Compound	Space group	Theory	Remark	Result
Cr3C2	#63	HSE12	-	volume of the conventional unit cell 169.8 Å³; number of atoms in the cell 20
SrPbLuTaO6	#146	r2SCAN meta-GGA	-	unit-cell volume (hexagonal axes, Z = 3) 419.4 Å³
RbFeO6I	#149	r2SCAN meta-GGA	doubtful: two programs disagree under PBEsol	conventional cell volume (Z = 1) 139.2 Å³
AgCo2BO4	#121	r2SCAN meta-GGA	not the ground state	unit-cell volume 165.3 Å³; number of atoms in the cell 16